Simulation summary

DFT-r2SCAN predicts that tetragonal HfTaMn₂Ir₂Al₂ in P-4m2 has a 5d-projected electron count per Ir site in the occupied bands of 8.0, an Ir 5d-band center vs. EF (occupied states) of -3.86 eV, a 3p-projected electron count per Al site in the occupied bands of 2.6 and an Al 3p-band center vs. EF (occupied states) of -3.96 eV. r2SCAN+rVV10 predicts that orthorhombic CsGdCdSe₃ in Cmcm has a 5p-projected electron count per Cs site in the occupied bands of 6.0, a Cs 5p-band center vs. VBM (occupied states) of -7.84 eV, a 5d-projected electron count per Gd site in the occupied bands of 1.8, a 4f-projected electron count per Gd site in the occupied bands of 7.1, a Gd 4f-band center vs. VBM (occupied states) of -4.45 eV and a 4d-projected electron count per Cd site in the occupied bands of 10. DFT-r2SCAN predicts that Ho4Co3Ga16 in P4/mmm has a 4p-projected electron count per Ga site in the occupied bands of 2.0 and a Ga 4p-band center vs. EF (occupied states) of -3.59 eV. r2SCAN+U gives Ra4Mn3AmO12 in R-3m a 3d-projected electron count per Mn site in the occupied bands of 4.8, a Mn 3d-band center vs. VBM (occupied states) of -4.08 eV, a 6d-projected electron count per Am site in the occupied bands of 1.6, an Am 6d-band center vs. VBM (occupied states) of -3.61 eV, a 5f-projected electron count per Am site in the occupied bands of 5.9 and an Am 5f-band center vs. VBM (occupied states) of -1.14 eV. r2SCAN+rVV10 predicts that trigonal Ba₃TeS₂ in P-3m1 has a 3p-projected electron count per S site in the occupied bands of 5.5 and a S 3p-band center vs. VBM (occupied states) of -1.52 eV. DFT-r2SCAN predicts that Cu2NbGe in P4/mmm has a 3d-projected electron count per Cu site in the occupied bands of 9.7, a Cu 3d-band center vs. EF (occupied states) of -3.17 eV, a 4d-projected electron count per Nb site in the occupied bands of 4.6, a Nb 4d-band center vs. EF (occupied states) of -2.67 eV, a 4s-projected electron count per Ge site in the occupied bands of 1.4 and a Ge 4s-band center vs. EF (occupied states) of -9.49 eV. r2SCAN+U gives monoclinic Mg(VO)₂(PO₄)₂ in C2 a 3d-projected electron count per V site in the occupied bands of 3.0, a V 3d-band center vs. VBM (occupied states) of -3.73 eV, a 3p-projected electron count per P site in the occupied bands of 1.0, a P 3p-band center vs. VBM (occupied states) of -6.70 eV, a 2p-projected electron count per O site in the occupied bands of 5.0 and an O 2p-band center vs. VBM (occupied states) of -4.39 eV. DFT-r2SCAN predicts that tetragonal SrMgAg₂Al in I-4m2 has a 4d-projected electron count per Ag site in the occupied bands of 9.8, an Ag 4d-band center vs. EF (occupied states) of -5.35 eV, a 3p-projected electron count per Al site in the occupied bands of 3.0 and an Al 3p-band center vs. EF (occupied states) of -2.31 eV. DFT-r2SCAN predicts that orthorhombic LiAcTh₂N₄ in Cmcm has a 6d-projected electron count per Ac site in the occupied bands of 1.4, an Ac 6d-band center vs. VBM (occupied states) of -1.99 eV, a 5f-projected electron count per Ac site in the occupied bands of 0.4, an Ac 5f-band center vs. VBM (occupied states) of -2.03 eV, a 6d-projected electron count per Th site in the occupied bands of 1.8 and a Th 6d-band center vs. VBM (occupied states) of -2.29 eV. r2SCAN+U gives trigonal MnF₃ in P321 a 3d-projected electron count per Mn site in the occupied bands of 4.7, a Mn 3d-band center vs. VBM (occupied states) of -3.83 eV, a 2p-projected electron count per F site in the occupied bands of 5.6 and a F 2p-band center vs. VBM (occupied states) of -3.98 eV. DFT-r2SCAN predicts that monoclinic GeAs₂O₄ in P2₁/c has a 4s-projected electron count per Ge site in the occupied bands of 1.6, a Ge 4s-band center vs. VBM (occupied states) of -4.66 eV, a 4p-projected electron count per Ge site in the occupied bands of 1.2, a Ge 4p-band center vs. VBM (occupied states) of -3.38 eV, a 4s-projected electron count per As site in the occupied bands of 1.4 and an As 4s-band center vs. VBM (occupied states) of -7.72 eV. DFT-r2SCAN gives hexagonal HfZrNi₄Ga₂ in P-6m2 a 4s-projected electron count per Ga site in the occupied bands of 1.2, a Ga 4s-band center vs. EF (occupied states) of -7.26 eV, a 4p-projected electron count per Ga site in the occupied bands of 2.6 and a Ga 4p-band center vs. EF (occupied states) of -3.16 eV. r2SCAN+U predicts that conichalcite (CaCu(AsO₄)(OH)) has a 4p-projected electron count per As site in the occupied bands of 1.2, an As 4p-band center vs. VBM (occupied states) of -4.93 eV, a 2p-projected electron count per O site in the occupied bands of 5.1 and an O 2p-band center vs. VBM (occupied states) of -2.90 eV. DFT-r2SCAN predicts that monoclinic Ni₈Pt₂Zn in C2/m has a 3d-projected electron count per Ni site in the occupied bands of 8.8, a Ni 3d-band center vs. EF (occupied states) of -2.08 eV, a 5d-projected electron count per Pt site in the occupied bands of 9.0, a Pt 5d-band center vs. EF (occupied states) of -3.99 eV, a 3d-projected electron count per Zn site in the occupied bands of 10 and a Zn 3d-band center vs. EF (occupied states) of -7.34 eV. DFT-r2SCAN predicts that monoclinic LaIr₃P₂ in C2/m has a 3p-projected electron count per P site in the occupied bands of 3.4 and a P 3p-band center vs. EF (occupied states) of -5.53 eV. r2SCAN+rVV10 gives FrLaMnSe3 in Cmcm a 5d-projected electron count per La site in the occupied bands of 1.8, a 4f-projected electron count per La site in the occupied bands of 0.2, a La 4f-band center vs. VBM (occupied states) of -0.99 eV, a 3d-projected electron count per Mn site in the occupied bands of 5.4, a Mn 3d-band center vs. VBM (occupied states) of -2.52 eV and a 4p-projected electron count per Se site in the occupied bands of 4.9.